First-principles data

r2SCAN+rVV10 run on PSe (P2₁/c, No. 14), (0 0 1) face, P-terminated, with Se beneath, from the bulk band edges finished: surface ionization potential = 5.8 eV
DFT-r2SCAN run on Ba₃V₂O₃S₄ (P6₃, No. 173), (101̄1) face, S-terminated, with BaS beneath, from the bulk band edges finished: surface ionization potential = 3.9 eV
DFT-r2SCAN run on chalcopyrite CuBSe₂, (1 1 0) face finished: surface ionization potential = 5.3 eV
DFT-HSE06 run on 12R-Cs₂NaAlF₆, (011̄2) face, Cs-terminated, with F beneath, from the bulk band edges finished: surface ionization potential = 7.9 eV
r2SCAN+rVV10 run on CdZnTe₂ (Cm, No. 8), (0 1 0) face, CdZnTe₂-terminated, with CdZnTe₂ beneath, from the bulk band edges finished: surface ionization potential = 5.3 eV
r2SCAN+rVV10 run on La₂TaN₃O (Immm, No. 71), (1 0 0) face, 4.0 Å thick finished: surface ionization potential = 3.0 eV
DFT-r2SCAN run on DyPtSb (F4̄3m, No. 216), (1 0 0) face, Pt-terminated, with DySb beneath, from the bulk band edges (remark: 4f levels left out) finished: surface ionization potential = 4.2 eV
DFT-HSE06 run on Ruddlesden–Popper BaLa₂In₂O₇, (0 0 1) face, O-terminated, with 2 In beneath, from the bulk band edges finished: surface ionization potential = 5.8 eV